{"compound": "Hf₃InB", "space_group": "#221", "method": "DFT (LDA)", "cell volume (Z = 1) [Å³]": 92.07, "volume per atom [Å³]": 18.41}
{"compound": "Sn₂PbSeTe₂", "space_group": "#156", "method": "SevenNet-0 (machine-learned potential)", "cell volume (6 atoms) [Å³]": 192.1}
{"compound": "PtNi₅", "space_group": "#65", "method": "EAM (force field)", "cell volume [Å³]": 134.5, "number of atoms in the cell": 12}
{"compound": "TaW3Ni2", "space_group": "Fmm2", "method": "EAM (force field)", "cell volume [Å³]": 347.5, "number of atoms in the cell": 24, "volume per atom [Å³]": 14.48}